Computed values

Q: What does r²SCAN give for MgLa2Sb2 (I4/mmm)?
A: The mass density is 5.79 g/cm³, the formation energy with respect to competing phases is 59 meV atom⁻¹, the E_coh is 4.10 eV per atom and the density of states at the Fermi level is 0.44 per eV per atom.